{"formula": "hexagonal Al3 Rh1", "sg": "P63/mmc, hexagonal", "xc": "DFT (r2SCAN)", "energy above the ground-state hull [meV per atom]": 5, "cohesive energy Ec [eV/atom]": 4.75, "N(EF) [per eV per atom]": 0.17, "unrenormalised electronic heat capacity coefficient [mJ/(mol K²)]": 1.56, "density [g/cm3]": 5.03}
{"formula": "MAX-phase Ti2AlN", "xc": "r²SCAN with the coupling to phonons", "Sommerfeld coefficient γ (r2SCAN, SOC-corrected where applicable) [mJ/(mol K²)]": 5.52, "measured": "Sommerfeld coefficient 5.92 mJ/(mol K²) (MAX phase, low-temperature heat capacity)"}
{"formula": "tetragonal Co2 Pt1 Zr5", "sg": "I4/mcm, tetragonal", "xc": "DFT (r2SCAN)", "energy above the ground-state hull [meV per atom]": 68, "cohesive energy Ec [eV/atom]": 5.85, "N(EF) [per eV per atom]": 1.06, "unrenormalised electronic heat capacity coefficient [mJ/(mol K²)]": 19.92, "density [g/cm3]": 8.63, "energy of formation including the spin-orbit interaction [eV/atom]": -0.411}
{"formula": "ZrVB4", "sg": "P6/mmm", "xc": "DFT (r2SCAN)", "energy above the ground-state hull [meV per atom]": 46, "cohesive energy Ec [eV/atom]": 6.73, "N(EF) [per eV per atom]": 0.30, "unrenormalised electronic heat capacity coefficient [mJ/(mol K²)]": 4.26, "density [g/cm3]": 5.71}
{"formula": "tetragonal Ag4 Sc5 Ti1", "sg": "P4/mmm, tetragonal", "xc": "DFT (r2SCAN)", "energy above the ground-state hull [meV per atom]": 32, "cohesive energy Ec [eV/atom]": 3.82, "N(EF) [per eV per atom]": 0.73, "unrenormalised electronic heat capacity coefficient [mJ/(mol K²)]": 17.2, "density [g/cm3]": 5.79}
{"formula": "V2AuS4", "sg": "Imm2", "xc": "PBEsol+DMFT", "electronic specific heat coefficient [mJ/(mol K²)]": 18.410}
{"formula": "tetragonal Ga1 Pd1 Zr2", "sg": "P4/mmm, tetragonal", "xc": "DFT (r2SCAN)", "energy above the ground-state hull [meV per atom]": 119, "cohesive energy Ec [eV/atom]": 5.16, "N(EF) [per eV per atom]": 0.89, "unrenormalised electronic heat capacity coefficient [mJ/(mol K²)]": 8.40, "density [g/cm3]": 8.08}
{"formula": "Ti6MnAl2", "sg": "P-62m", "xc": "DFT (r2SCAN)", "energy above the ground-state hull [meV per atom]": 83, "cohesive energy Ec [eV/atom]": 4.49, "N(EF) [per eV per atom]": 0.84, "unrenormalised electronic heat capacity coefficient [mJ/(mol K²)]": 17.82, "density [g/cm3]": 4.44}
{"formula": "fcc Y", "sg": "Fm-3m", "xc": "DFT (PBEsol)", "average linear CTE at 300 K [×10⁻⁶ K⁻¹]": 10.39, "Grüneisen parameter at 300 K": 0.945, "heat capacity at constant pressure (300 K) [J/(mol K)]": 25.71, "S(298.15 K) [J/(mol K)]": 44.65, "measured": "Y (P63/mmc): Grüneisen parameter 1; Y (SOL-A, P63/mmc): standard entropy 10.62 cal/(mol K) (298 K); Y (hcp, P63/mmc): linear thermal expansion coefficient 10.6 10⁻⁶/K (298 K); Y (α, P63/mmc): heat capacity 26.7 J/(mol K) (300 K)"}
{"formula": "monoclinic Hf2 Sb2 Ti3", "sg": "C2/m, monoclinic", "xc": "DFT (r2SCAN)", "energy above the ground-state hull [meV per atom]": 68, "cohesive energy Ec [eV/atom]": 5.00, "N(EF) [per eV per atom]": 0.50, "unrenormalised electronic heat capacity coefficient [mJ/(mol K²)]": 8.19, "density [g/cm3]": 8.70, "energy of formation including the spin-orbit interaction [eV/atom]": -0.449}
{"formula": "monoclinic Cu2 Ga4 Hf3", "sg": "C2/m, monoclinic", "xc": "DFT (r2SCAN)", "energy above the ground-state hull [meV per atom]": 13, "cohesive energy Ec [eV/atom]": 4.72, "N(EF) [per eV per atom]": 0.37, "unrenormalised electronic heat capacity coefficient [mJ/(mol K²)]": 7.92, "density [g/cm3]": 10.68, "energy of formation including the spin-orbit interaction [eV/atom]": -0.467}
{"formula": "alpha-NaFeO2", "sg": "R-3m", "xc": "harmonic phonons in HSE06 (as a correction to r²SCAN's, with PBEsol+U's Born charges)", "S_vib (298 K, HSE06) [J/(mol K)]": 75.2, "harmonic vibrational specific heat Cv at T = 298 K calculated with HSE06 [J/(mol K)]": 80.4, "upper-to-lower edge frequency ratio of the lowest phonon band gap (HSE06, 1 if no gap)": 1, "highest zone-centre mode wavenumber from HSE06 neglecting LO/TO splitting [1/cm]": 561, "HSE06 most negative phonon frequency (0 if no imaginary modes) [1/cm]": 0, "HSE06 frequency of the softest zone-centre optic mode (negative when imaginary) [1/cm]": 167, "measured": "standard entropy 88 J/(mol K) (trigonal, 298 K); NaFeO2 (phase not stated): heat capacity 84.52 J/(mol K) (298.15 K, 98.6% pure)"}
{"formula": "La3IrPt", "sg": "C2/m", "xc": "DFT (r2SCAN)", "energy above the ground-state hull [meV per atom]": 28, "cohesive energy Ec [eV/atom]": 5.81, "N(EF) [per eV per atom]": 0.67, "unrenormalised electronic heat capacity coefficient [mJ/(mol K²)]": 7.85, "density [g/cm3]": 8.59, "energy of formation including the spin-orbit interaction [eV/atom]": -0.857}
{"formula": "monoclinic Co1 Mn1 S4", "sg": "P21/c, monoclinic", "xc": "DFT (r2SCAN)", "energy above the ground-state hull [meV per atom]": 112, "cohesive energy Ec [eV/atom]": 3.80, "N(EF) [per eV per atom]": 0.19, "unrenormalised electronic heat capacity coefficient [mJ/(mol K²)]": 2.64, "density [g/cm3]": 4.69}
{"formula": "orthorhombic P2 S6 Ti1", "sg": "Fdd2, orthorhombic", "xc": "DFT (r2SCAN)", "phonon contribution to the entropy (T = 50 K) [J/(mol K)]": 28.8, "phonon contribution to the entropy (T = 100 K) [J/(mol K)]": 77.4, "phonon contribution to the entropy (T = 200 K) [J/(mol K)]": 167.4, "phonon contribution to the entropy (T = 298 K) [J/(mol K)]": 236.7, "phonon contribution to the entropy (T = 600 K) [J/(mol K)]": 378.9, "phonon contribution to the entropy (T = 1000 K) [J/(mol K)]": 489.6}
{"formula": "cubic Hf1 Pt2 Zn1", "sg": "Fm-3m, cubic", "xc": "DFT (r2SCAN)", "energy above the ground-state hull [meV per atom]": 67, "cohesive energy Ec [eV/atom]": 5.72, "N(EF) [per eV per atom]": 0.43, "unrenormalised electronic heat capacity coefficient [mJ/(mol K²)]": 4.04, "density [g/cm3]": 16.15, "energy of formation including the spin-orbit interaction [eV/atom]": -0.899}